vdW-DF3-opt2 predicts that Ru2Ge3 in P-4c2 has a calculated least direct gap of 0.38 eV. When Ru2Ge3 (P-4c2) is measured, the band gap is 0.34 eV (tetragonal (high-temperature), high-temperature phase, from resistivity, resistivity vs temperature). r2SCAN+rVV10 predicts that C<sub>24</sub>H<sub>22</sub>Cu<sub>2</sub>I<sub>2</sub>N<sub>4</sub> in P-1 has a calculated least direct gap of 2.22 eV and a calculated band gap with spin-orbit coupling of 2.15 eV. r2SCANh gives GaBr3 in P21/c a calculated least direct gap of 4.62 eV. HSE06 gives NbW<sub>3</sub>(PO<sub>4</sub>)<sub>6</sub> in P1 a calculated least direct gap of 0.52 eV. HSE06 gives Ni<sub>4</sub>Ta<sub>2</sub>O<sub>9</sub> in P-3c1 a calculated least direct gap of 4.72 eV and a calculated band gap with spin-orbit coupling of 4.59 eV. HSE06 predicts that LaZnSbO in P4/nmm has a calculated least direct gap of 0.58 eV, a calculated band gap with spin-orbit coupling of 0.34 eV and a calculated least direct gap with spin-orbit coupling of 0.34 eV. HSE06 gives SrAlSi5O2N7 in P1 a calculated least direct gap of 5.21 eV. HSE06 predicts that Rb<sub>3</sub>PS<sub>4</sub> in Pnma has a calculated least direct gap of 4.08 eV and a calculated band gap with spin-orbit coupling of 4.08 eV. r2SCAN+rVV10 predicts that Bi<sub>2</sub>SiSe<sub>5</sub> in C2/m has a calculated least direct gap of 0.52 eV. HSE06 predicts that YUCl<sub>6</sub> in R-3 has a calculated least direct gap of 3.00 eV. HSE06 gives Cs<sub>3</sub>Er(AsO<sub>4</sub>)<sub>2</sub> in P-3m1 (remark: 4f levels left out) a calculated least direct gap of 6.04 eV. r2SCAN predicts that K<sub>3</sub>La<sub>3</sub>PuO<sub>8</sub> in R-3m has a calculated least direct gap of 1.36 eV. HSE06 predicts that C<sub>12</sub>H<sub>8</sub>Cl<sub>2</sub>N<sub>2</sub>O<sub>4</sub>S in P-1 has a calculated least direct gap of 3.21 eV and a calculated band gap with spin-orbit coupling of 3.18 eV. HSE06 predicts that BiAlCrO<sub>6</sub> in P4<sub>2</sub>nm has a calculated least direct gap of 2.31 eV and a calculated band gap with spin-orbit coupling of 2.12 eV. r2SCANh gives 2H-YCuO2 in P63/mmc a calculated least direct gap of 3.78 eV, a calculated band gap with spin-orbit coupling of 3.68 eV, a density of 5.02 g/cm³ and an energy above competing phases of 6 meV/atom. When YCuO2 (phase not stated) is measured, the optical gap is 3.5 eV.